Simulation summary

According to r2SCAN, the Cu-Pt-Ga compound Cu₂PtGa (P4/mmm, tetragonal) has a cell volume of 52.56 Å³, a number of formula units Z of 1 and a volume per atom of 13.14 Å³.
According to r2SCAN+D4, YBiO3 (R-3) has a cell volume (hexagonal axes, 30 atoms) of 501.6 Å³ and a volume per atom of 16.72 Å³.
At the r2SCAN level, W₂Be₂C₃ (tungsten beryllium carbide) (P6₃/mmc, hexagonal) shows a cell volume (14 atoms) of 123.3 Å³.
According to r2SCAN, KMgAs (potassium magnesium arsenide) (P4/nmm, tetragonal) has a cell volume of 160.0 Å³ and a number of formula units Z of 2.
At the r2SCAN level, InGa₃Ge₂S₂ (Pc, monoclinic) shows a cell volume of 375.0 Å³ and a number of atoms in the cell of 16.
According to r2SCAN, Mg₂CdZnO₄ (magnesium cadmium zinc oxide) (P4̄2m, tetragonal) has a cell volume of 102.7 Å³, a number of formula units Z of 1 and a volume per atom of 12.83 Å³.
According to MACE-MPA-0 (machine-learned potential), the Pt-Pd-Co compound PtPdCo₃ (Imm2, orthorhombic) has a cell volume of 130.5 Å³ and a number of formula units Z of 2.
At the r2SCAN+U+rVV10 level, CoWCl₅ (cobalt tungsten chloride) (Cmme, orthorhombic) shows a cell volume (28 atoms) of 728.6 Å³.
At the r2SCAN level, Ti₇Ta₈PtC₁₆ (titanium tantalum platinum carbide) (P1̄, triclinic) shows a cell volume of 342.7 Å³ and a number of formula units Z of 1.
According to r2SCAN+rVV10, CdMn₂FeTe₄ (cadmium manganese iron telluride) (I4̄2m, tetragonal) has a cell volume of 495.0 Å³ and a number of formula units Z of 2.
At the PBE level, pyrite-type platinum diantimonide shows a cell volume of 281.4 Å³, a number of formula units Z of 4 and a volume per atom of 23.45 Å³.
At the PBEsol level, In3PAs2 (Cmc21) shows a cell volume (24 atoms) of 653.0 Å³.
At the r2SCAN level, Sr₃MnO₄ (strontium manganese oxide) (Pca2₁, orthorhombic) shows a cell volume of 514.9 Å³, a number of formula units Z of 4 and a volume per atom of 16.09 Å³.
At the PBEsol level, Cu3PSe4 (P-43m) shows a cell volume (8 atoms) of 161.1 Å³.
According to r2SCAN, LiBaYCd3Sb4 (P21/m) has a cell volume of 595.0 Å³, a number of atoms in the cell of 20 and a volume per atom of 29.75 Å³.
At the PBEsol level, Pt₂SeS (P4/mmm, tetragonal) shows a cell volume of 66.45 Å³, a number of atoms in the cell of 4 and a volume per atom of 16.61 Å³.
According to PET-OMat-S (machine-learned potential), ZrTaNbVC₄ (R3m, rhombohedral) has a cell volume (hexagonal axes, 24 atoms) of 267.4 Å³ and a volume per atom of 11.14 Å³.
According to r2SCAN+rVV10, Pb₂(CO₃)F₂ (Cm, monoclinic) has a cell volume (Z = 2) of 244.8 Å³.
According to r2SCAN, LiScTaCoCu2Al3 (Pm) has a cell volume of 135.3 Å³ and a number of atoms in the cell of 9.
At the vdW-DF-cx level, Na₂BaO₂ (sodium barium oxide) (P3̄m1, trigonal) shows a cell volume (Z = 1) of 85.92 Å³ and a volume per atom of 17.18 Å³.
According to r2SCAN, Mg₅Si (magnesium silicide) (P4/nmm, tetragonal) has a cell volume of 1584 Å³ and a number of formula units Z of 12.
At the EAM (force field) level, the Mg-Zr-Al compound MgZr₆Al (P4/mmm, tetragonal) shows a cell volume of 179.6 Å³ and a number of atoms in the cell of 8.
At the vdW-DF3-opt2 level, SrRhP (P63/mmc) shows a cell volume (Z = 2) of 127.5 Å³.
According to LAK, SrBi₂Nb₂O₉ (strontium bismuth niobate) (Cmc2₁, orthorhombic) has a cell volume of 808.6 Å³ and a number of formula units Z of 4.
At the r2SCAN+rVV10 level, FrZn₂Br₅ (francium zinc bromide) (P2₁/m, monoclinic) shows a cell volume (16 atoms) of 522.6 Å³.
At the r2SCAN+rVV10 level, Cs₂AgAuCl₆ (cesium silver gold chloride) (I4/mmm, tetragonal) shows a cell volume of 568.8 Å³ and a number of atoms in the cell of 20.
At the PET-OMat-S (machine-learned potential) level, MgCdTe₂ (magnesium cadmium telluride) (R3m, rhombohedral) shows a cell volume (hexagonal axes) of 425.1 Å³ and a number of formula units Z of 3.
According to r2SCAN, KCo2ScS4 (P-3m1) has a cell volume (Z = 1) of 165.3 Å³.
According to MACE-MPA-0 (machine-learned potential), MgCd3Te4 (P3m1) has a cell volume of 290.8 Å³ and a number of formula units Z of 1.
At the PBEsol level, CaNd₂FeO₆ (calcium neodymium iron oxide) (R3̄, rhombohedral) shows a cell volume (hexagonal axes, Z = 3) of 370.9 Å³ and a volume per atom of 12.36 Å³.
At the r2SCAN level, Ru2AuAl3 (P4/mmm) shows a cell volume of 84.18 Å³ and a number of formula units Z of 1.
According to PET-MAD-S 1.6 (machine-learned potential), HfNbN₂ (hafnium niobium nitride) (P1̄, triclinic) has a cell volume (8 atoms) of 90.66 Å³.